DFT results

compound, symmetry, functional, remark, net moment per formula unit [μB]
Hf₂NbO₈V, No. 25, r²SCAN, another spin order may be lower, 1.98